ZrS2 (Pnma) was studied in r2SCAN meta-GGA (remark: doubtful), where its harmonic mean of the directional hole effective masses equals 0.646 mₑ.

trigonal Hg3Mg3S5Se (P3m1) was studied in GLLB-SC, where its harmonic mean of the directional hole effective masses equals 0.351 mₑ.

rock-salt barium monosulfide ((111) in-plane biaxial strain of +1.5%, no out-of-plane cell relaxation) was studied in r2SCAN meta-GGA, where its harmonic mean of the directional hole effective masses equals 0.639 mₑ, its total energy per atom referenced to zero strain equals 4.258 meV atom⁻¹ and its average in-plane normal stress (+ tensile, − compressive) equals 1.455 GPa.

ZnO (F-43m) (+2.4% uniaxial strain along [110], other dimensions held) was studied in DFT-LDA, where its harmonic mean of the directional hole effective masses equals 0.334 mₑ, its total energy per atom referenced to zero strain equals 4.720 meV atom⁻¹ and its uniaxial tensile stress (negative in compression) equals 5.421 GPa. When unstrained ZnO (wurtzite, P63mc) is measured, the hole mass is 0.59 m_e.

rock-salt calcium monoselenide (biaxially strained by -1% in the (001) plane) was studied in DFT (PBE), where its harmonic mean of the directional hole effective masses equals 0.385 mₑ.

Within DFT (PBEsol), cubic FeNb4Ru3Sb4 (P-43m) (remark: doubtful: the gap is so narrow that the bands may be inverted) is found to have a harmonic mean of the directional hole effective masses of 0.982 mₑ.

Within DFT-LDA, rhombohedral LiS2Sc (R-3m) is found to have a harmonic mean of the directional hole effective masses of 0.480 mₑ.

Within DFT-LDA, hexagonal boron nitride (BN) (P-6m2) (remark: doubtful) is found to have a harmonic mean of the directional hole effective masses of 0.898 mₑ.

Within DFT (PBEsol), tetragonal Al2BP3 (I-4m2) (+0.5% [100] uniaxial strain) is found to have a harmonic mean of the directional hole effective masses of 0.331 mₑ, a total energy per atom referenced to zero strain of 0.209 meV atom⁻¹ and a uniaxial tensile stress (negative in compression) of 0.796 GPa.

hexagonal AsBaLi (P-6m2) (at p = 1 GPa) was studied in WC, where its harmonic mean of the directional hole effective masses equals 0.125 mₑ.

Pb2MgWO6 (Fm-3m) was studied in vdW-DF2 (remark: doubtful), where its harmonic mean of the directional hole effective masses equals 1.883 mₑ.

monoclinic CdSe2Te2Zn3 (Pm) ((001) in-plane biaxial strain of +2.4%, no out-of-plane cell relaxation) was studied in r2SCAN meta-GGA (remark: doubtful), where its harmonic mean of the directional hole effective masses equals 0.495 mₑ.

Within DFT (PBEsol), zinc-blende beryllium telluride (-1% [111] uniaxial strain) is found to have a harmonic mean of the directional hole effective masses of 0.276 mₑ, a G_VRH of 41.67 GPa, an E_VRH of 102.3 GPa, a total energy per atom referenced to zero strain of 0.924 meV atom⁻¹ and a uniaxial tensile stress (negative in compression) of -1.202 GPa.

rhombohedral Cl6Cs2GaLi (R-3m) was studied in DFT (PBEsol), where its harmonic mean of the directional hole effective masses equals 1.594 mₑ.

Within r2SCAN+rVV10, silver indium ditelluride chalcopyrite is found to have a harmonic mean of the directional hole effective masses of 0.147 mₑ.

Al2SeS (P63mc) was studied in PBEsol+D3(BJ), where its harmonic mean of the directional hole effective masses equals 0.433 mₑ.